Calculated properties

compound, symmetry, functional, result
Bi2NiO5, P-1, r2SCAN+U+rVV10, conventional cell volume (Z = 2) 192.8 Å³; volume per atom 12.05 Å³
HfZrSi, P4/nmm, HSE, conventional cell volume 115.1 Å³; number of formula units Z 2
Pd3In, Pm-3m, rev-vdW-DF2, conventional cell volume (Z = 1) 64.28 Å³; volume per atom 16.07 Å³
CsRbBi2O5, P1, AM05, conventional cell volume 213.7 Å³; number of formula units Z 1
Sb2AsTe2, C2/m, r2SCAN+rVV10, conventional cell volume 611.8 Å³; number of formula units Z 4
HfZrSnN, P-6m2, GGA-PBEsol, conventional cell volume (8 atoms) 132.8 Å³; volume per atom 16.60 Å³
CdTeSe2, C2/m, optB88-vdW, conventional cell volume (8 atoms) 221.7 Å³; volume per atom 27.71 Å³
Li3P, Fm-3m, revPBE+D3(BJ)+SOC, conventional cell volume 179.6 Å³; number of atoms in the cell 16
Hf2Cu2SnSiAs2, P-4m2, r²SCAN, conventional cell volume 135.7 Å³; number of formula units Z 1; volume per atom 16.96 Å³
La2Cu2O5, C2/m, r2SCAN+U, conventional cell volume (18 atoms) 253.6 Å³; volume per atom 14.09 Å³
Ni2Au, I4/mmm, PET-OMat-S (machine-learned potential), conventional cell volume 78.99 Å³; number of formula units Z 2
VNi4Be, P4/nmm, r²SCAN, conventional cell volume (Z = 2) 121.8 Å³
α-GeTe, R3m, HSE, "conventional cell volume (hexagonal axes, Z = 3) 164.9 Å³; volume per atom 27.48 Å³"
LaInSi, P6_3/mmc, HSE, conventional cell volume (6 atoms) 150.6 Å³
Ba6Mg11F34, P-1, r²SCAN, conventional cell volume 671.2 Å³; number of atoms in the cell 51
Nb2SiC, P6_3/mmc, GGA-PBEsol, conventional cell volume 108.8 Å³; number of formula units Z 2; volume per atom 13.60 Å³